DFT results

Calculations on non-crystalline Si₄₁N₂₁H₃₈ (at.%, ρ = 2.170 g/cm³) with r²SCAN+rVV10 (remark: a learned potential made the glass) yield a modulus of elasticity of 89.662 GPa, an average bond distance of 1.948 Å, an E_form of -0.313 eV/atom and a hydrostatic pressure P of 2.966 GPa.

With r²SCAN+rVV10, we obtain for K₂NaSmCl₆ [P2₁/c] an energy separation between the two highest valence bands of 0.00 eV.